Calculated properties

BiInSe<sub>3</sub> [R3m] by HSE06 + spin-orbit coupling -> intrinsic σ/τ at 300 K 5.2e-06 ×10¹⁸ per Ω m s, intrinsic σ/τ at 600 K 0.0060 ×10¹⁸ per Ω m s, intrinsic σ/τ at 900 K 0.084 ×10¹⁸ per Ω m s
MgGa<sub>2</sub>SiAs<sub>4</sub> [I-42m] by HSE06 + spin-orbit coupling -> intrinsic σ/τ at 900 K 0.00046 ×10¹⁸ per Ω m s